With r²SCAN, we obtain for monoclinic Sc₆Ge₂Te₃Se [C2/m] a plasma frequency of 3.23 eV, a rms Fermi velocity of 4.84 ×10⁵ m/s, a resistivity times mean free path of 23.8 ×10⁻¹⁶ Ω m², a lowest plasma frequency of 2.57 eV, a highest plasma frequency of 3.61 eV and a resistivity times mean free path along best axis of 19.2 ×10⁻¹⁶ Ω m².

With PET-MAD-S 1.6 (machine-learned potential), we obtain for tetragonal Hf₂ZrAg [P4/mmm] a lowest optical phonon at the zone centre (negative if imaginary) of 89.56 cm⁻¹.

Calculations on tetragonal Bi₇Ga₁₆ReS₃₂ [I4] with r²SCAN (remark: the magnetic order is undecided) yield a magnetic moment of 0.04 μB/atom.

With r²SCAN+rVV10, we obtain for BaY4Ga5 [Cmcm] a formation energy of -0.69 eV/atom.

With r²SCAN+U+rVV10, we obtain for KNaWBr6 [P-31c] a mean Bader charge (K) of 0.85 e, a mean Bader charge (Na) of 0.87 e, a mean Bader charge (W) of 1.88 e and a mean Bader charge (Br) of -0.60 e.

Calculations on triclinic Ta₂VF₁₂ [P1̄] with r²SCAN+U+rVV10 yield an elastic constant (C11) of 37.8 GPa, an elastic constant (C12) of 12.2 GPa, an elastic constant (C13) of 12.3 GPa, an elastic constant (C22) of 55.2 GPa, an elastic constant (C23) of 17.9 GPa and an elastic constant (C33) of 37.4 GPa.

With r²SCAN+rVV10, we obtain for Cmcm YSi(001) on I-42m Cu2ZnGeS4(001) a shortest distance across of 2.33 Å and an interface dipole of -1.25 eV.

Calculations on tetragonal NbFe₂Ir [P4/mmm] with r²SCAN yield a mean Bader charge (Nb) of 1.19 e, a mean Bader charge (Fe) of 0.10 e and a mean Bader charge (Ir) of -1.39 e.

Calculations on non-crystalline Sn₀.₇₉Ga₀.₂₁O₁.₈₉₅ with r²SCAN+rVV10 (remark: a learned potential made the glass; this method failed its lab check; its conductivities tend to be low) yield a Allen-Feldman thermal conductivity (600 K) of 0.985 W/(m K).

Calculations on monoclinic C₁₀H₁₄O₃S₂ [P2₁] with r²SCAN+rVV10 yield a bulk over shear modulus of 2.50, a longitudinal sound speed of 3.61 km/s, a transverse sound speed of 1.85 km/s, a mean sound speed of 2.07 km/s, a Debye temperature of 293 K and a minimum lattice thermal conductivity of 0.92 W/(m K).

With r²SCAN+D4, we obtain for cubic Sr₆AlGaO₂ [Fm3̄m] a density of states within about 0.4 eV of the Fermi level of 0.663 states/eV per atom.

Calculations on monoclinic CsCrH₂F₆ [C2/c] with r²SCAN+U+rVV10 yield a calculated band gap of 3.50 eV.

With r²SCAN, we obtain for NiSi [Pmmn] (at 300 K) a median free path (heat carriers) of 24 nm, a median speed (heat carriers) of 3.8 km/s and a median lifetime (heat carriers) of 5.8 ps.

With r²SCAN, we obtain for NbRh5Si [P4/mmm] an absorption of a small sphere in water (400 to 700 nm) of 7.8 μm²/μm³ and an absorption of a small sphere in water (700 to 1350 nm) of 4.7 μm²/μm³.

With GFN1-xTB (tight binding), we obtain for orthorhombic Zr₃Se [Cmcm] (uniaxial strain ∥ [010]: +4.5%) a density of states within about 0.2 eV of the Fermi level of 3.430 states/eV per atom.

Calculations on Pt2PdSi [Cmcm] with r²SCAN yield a states at the Fermi level per eV per atom of its element (Pt 5d) of 0.37, a states at the Fermi level per eV per atom of its element (Pd 4d) of 0.28 and a states at the Fermi level per eV per atom of its element (Si 3p) of 0.29.